{"formula": "Mo₂(NH₃)₃Cl₆", "sg": "Cm, monoclinic", "xc": "r2SCAN+rVV10", "volume of the conventional unit cell (Z = 2) [Å³]": 563.6, "volume per atom [Å³]": 14.09}
{"formula": "KNbO3", "sg": "Pm-3m", "xc": "MACE-MPA-0 (machine-learned potential)", "cell volume (Z = 1) [Å³]": 66.77, "volume per atom [Å³]": 13.35}
{"formula": "YSI", "sg": "Pmmn, orthorhombic", "xc": "HSE06+D3", "unit-cell volume (Z = 2) [Å³]": 210.3, "volume per atom [Å³]": 35.05}
{"formula": "K2CdSiO4", "sg": "I-4", "xc": "r²SCAN", "cell volume V (16 atoms) [Å³]": 251.5}
{"formula": "ZrNb₂MoN₄", "sg": "Cm, monoclinic", "xc": "MACE-MPA-0 (machine-learned potential)", "cell volume [Å³]": 178.2, "number of atoms in the cell": 16}
{"formula": "Mg₃RuO₅", "sg": "P2₁/m, monoclinic", "xc": "r²SCAN", "volume of the conventional unit cell (Z = 8) [Å³]": 707.8}
{"formula": "Ni₉SiTe₂", "sg": "P4̄m2, tetragonal", "xc": "r²SCAN", "volume of the conventional unit cell [Å³]": 170.8, "number of formula units Z": 1, "volume per atom [Å³]": 14.23}
{"formula": "SnGe", "sg": "P6̄m2, hexagonal", "xc": "PBEsol", "conventional cell volume [Å³]": 114.3, "number of formula units Z": 2, "volume per atom [Å³]": 28.57}